Computed values

compound, space group, theory, result
cubic GaI6InLi2, #225, DFT-PBE, conventional cell volume 1688 Å³; number of formula units Z 4
trigonal LiNaS2Zn, #156, DFT-PBEsol, cell volume V 89.62 Å³; number of formula units Z 1
orthorhombic AgSe2, #58, DFT (r2SCAN), volume of the conventional unit cell 141.1 Å³; number of formula units Z 2
LaScGe2, Amm2, TPSS, volume of the unit cell (Z = 2) 187.0 Å³
trigonal MgPbSSe, #156, WC, unit cell volume 120.4 Å³; number of formula units Z 1
cubic Ta3W5, #229, DFT (r2SCAN), unit-cell volume (16 atoms) 264.3 Å³; volume per atom 16.52 Å³
WP, Fm-3m, DFT (r2SCAN), volume of the unit cell 120.8 Å³; number of atoms in the cell 8
Pb4SnS3TeSe, Imm2, hybrid DFT (HSE06), unit-cell volume 571.7 Å³; number of atoms in the cell 20; volume per atom 28.58 Å³
cubic AlBr6Ga, #225, SevenNet-l3i5 (machine-learned potential), cell volume V 1115 Å³; number of formula units Z 4; volume per atom 34.83 Å³
orthorhombic AgAuMg2Se4, #65, DFT-PBEsol, cell volume (Z = 2) 372.1 Å³
FeCo2Pb, Fm-3m, HISS, cell volume 242.5 Å³; number of formula units Z 4
tetragonal PdPt, #141, DFT-PBEsol, conventional cell volume 118.0 Å³; number of atoms in the cell 8
Al4SbAs3, Pmm2, revPBE, unit cell volume 204.2 Å³; number of formula units Z 1
rhombohedral InSc2Te, #166, hybrid DFT (HSE06), cell volume (hexagonal axes) 300.1 Å³; number of atoms in the cell 12
ZrNbSe4, P2/m, HSE06+D3(BJ), cell volume V (6 atoms) 129.1 Å³; volume per atom 21.52 Å³
monoclinic Ca2O7Ta2, #12, DFT (r2SCAN), volume of the conventional unit cell 352.4 Å³; number of atoms in the cell 22